Cu3Al5 (Amm2) by MACE-MPA-0 (machine-learned potential) => cell volume (Z = 2) 230.0 Å³
Ga6LaPd (No. 123) by r²SCAN => cell volume 151.6 Å³, number of atoms in the cell 8, volume per atom 18.95 Å³
IrLi2Si3 (No. 194) by GGA-PBEsol => cell volume 168.4 Å³, number of formula units Z 2
perovskite-type NbO3Rb (No. 38) by SevenNet-l3i5 (machine-learned potential) => cell volume 144.6 Å³, number of atoms in the cell 10
L21 AlNi2Sc by revTPSS => cell volume 214.4 Å³, number of formula units Z 4
Cu4Ge4ScY2 (No. 71) by r²SCAN => cell volume (22 atoms) 372.5 Å³, volume per atom 16.93 Å³
CaMgZn11 (No. 12) by r²SCAN => cell volume 414.7 Å³, number of formula units Z 2
Sr2ZrSe4 (P21/c) by r²SCAN => cell volume (Z = 8) 1562 Å³, volume per atom 27.89 Å³